Calculated properties

Calculations on cubic MnNiAlSn (space group F-43m, no. 216) with PBE (remark: another spin order may be lower) yield a net magnetic moment of 3.58 μB/formula unit.
With r2SCAN, we obtain for Ti3Ru (space group Immm) a net magnetic moment of 0.00 μB/formula unit.
With r2SCAN, we obtain for monoclinic Ca2La2O5 (space group C2/m, no. 12) a net magnetic moment of 0.00 μB/formula unit.
Calculations on hexagonal W2ReB2C2 (space group P6_3mc, no. 186) with r2SCAN yield a net magnetic moment of 0.00 μB/formula unit.
Calculations on orthorhombic BaCa3Rh (space group Pmma, no. 51) with r2SCAN yield a net magnetic moment of 0.61 μB/formula unit.
Calculations on monoclinic Pt2SiAs (space group P2_1/m, no. 11) with r2SCAN yield a net magnetic moment of 0.00 μB/formula unit.
Calculations on cubic Ba2CaNbO6 (space group Fm-3m, no. 225) with r2SCAN yield a net magnetic moment of 1.0 μB/formula unit.
Calculations on orthorhombic SrY2O4 (space group Pnma, no. 62) with HSEsol yield a net magnetic moment of 0.00 μB/formula unit.
Calculations on monoclinic MnPdO4 (space group P2_1/c, no. 14) with r2SCAN yield a net magnetic moment of 0.00 μB/formula unit.
Calculations on rhombohedral RbV3O6F (space group R-3, no. 148) with r2SCAN (remark: another spin order may be lower) yield a net magnetic moment of 3.00 μB/formula unit.
With r2SCAN+rVV10, we obtain for hexagonal KI (space group P6_3/mmc, no. 194) a net magnetic moment of 0.00 μB/formula unit.
With r2SCAN, we obtain for tetragonal MnCuInAl (space group P4mm, no. 99) (remark: another spin order may be lower) a net magnetic moment of 3.08 μB/formula unit.
Calculations on tetragonal Sr5Au2O8 (space group I4/mmm, no. 139) with r2SCAN yield a net magnetic moment of 0.00 μB/formula unit.
Calculations on rhombohedral TlSbPo2 (space group R-3m, no. 166) with r2SCAN+rVV10 yield a net magnetic moment of 0.00 μB/formula unit.
With r2SCAN, we obtain for orthorhombic BaSrGe (space group Pnma, no. 62) a net magnetic moment of 0.00 μB/formula unit.
Calculations on tetragonal LaMnO4 (space group I4_1/amd, no. 141) with r2SCAN+U yield a net magnetic moment of 0.00 μB/formula unit.
Calculations on tetragonal La2CoPtC (space group P4/mmm, no. 123) with r2SCAN yield a net magnetic moment of 0.00 μB/formula unit.
Calculations on L11 CoPt with vdW-DF-C09 yield a net magnetic moment of 2.17 μB/formula unit.
With r2SCAN, we obtain for tetragonal Na6Li2Hg (space group I4/mmm, no. 139) a net magnetic moment of 0.00 μB/formula unit.
Calculations on Ni3V2O8 (space group Pmna) with r2SCAN+U (remark: the magnetic order is undecided) yield a net magnetic moment of 2.00 μB/formula unit.
With r2SCAN+U, we obtain for tetragonal CrSnSbO6 (space group P4_2nm, no. 102) a net magnetic moment of 0.00 μB/formula unit.
Calculations on monoclinic TiTaO4 (space group P2/c, no. 13) with optB88-vdW yield a net magnetic moment of 0.95 μB/formula unit.
With r2SCAN+rVV10, we obtain for tetragonal GaNbTe3 (space group P4/nmm, no. 129) (remark: the magnetic order is undecided) a net magnetic moment of 0.44 μB/formula unit.
With r2SCAN, we obtain for Li3Mn2NiO6 (space group C2/m) a net magnetic moment of 0.00 μB/formula unit.
Calculations on monoclinic Na3Pu2HfSe6 (space group C2/m, no. 12) with r2SCAN+rVV10 yield a net magnetic moment of 11.00 μB/formula unit.
With PBEsol, we obtain for tetragonal YMoGe (space group P4/nmm, no. 129) a net magnetic moment of 0.14 μB/formula unit.
Calculations on Co4IrS8 (space group C2/m) with r2SCAN yield a net magnetic moment of 0.00 μB/formula unit.
Calculations on trigonal NaAgBaCoV2O8 (space group P3m1, no. 156) with revTPSS (remark: another spin order may be lower) yield a net magnetic moment of 3.00 μB/formula unit.
Calculations on orthorhombic MnF4 (space group Pmmn, no. 59) with r2SCAN+U yield a net magnetic moment of 0.00 μB/formula unit.
With r2SCAN, we obtain for tetragonal Co5Ga4Al (space group P4/mmm, no. 123) a net magnetic moment of 0.00 μB/formula unit.
Calculations on hexagonal InHf4N3 (space group P6_3/mmc, no. 194) with r2SCAN yield a net magnetic moment of 0.00 μB/formula unit.
With r2SCAN+rVV10, we obtain for Ni2Hf2GeTe5 (space group R-3m) (remark: the magnetic order is undecided) a net magnetic moment of 0.1 μB/formula unit.